First-principles data

| crystal | space group | theory | result |
|---|---|---|---|
| NbTa3O10 | Pmm2 | PBE | volume of the unit cell 178.5 Å³; number of formula units Z 1; volume per atom 12.75 Å³ |
| InTi8 | I4/mmm | PBEsol | volume of the unit cell (18 atoms) 307.8 Å³; volume per atom 17.10 Å³ |
| A7 P | R-3m | r2SCAN+D4 | volume of the unit cell (hexagonal axes) 93.60 Å³; number of atoms in the cell 6 |
| Cu3PS4 | I-42m | PBEsol | volume of the unit cell (Z = 2) 268.3 Å³; volume per atom 16.77 Å³ |
| PaTh3La3O13 | R3m | r²SCAN | volume of the unit cell (hexagonal axes) 900.6 Å³; number of atoms in the cell 60 |
| Sr3Sc2O7 | I4/mmm | PBEsol | volume of the unit cell 342.8 Å³; number of formula units Z 2 |
| Zn3Hg2Cd4Mg3S12 | P31m | PBEsol | volume of the unit cell 549.5 Å³; number of atoms in the cell 24 |
| AlCu5Pd4 | P-1 | r²SCAN | volume of the unit cell (Z = 1) 130.6 Å³ |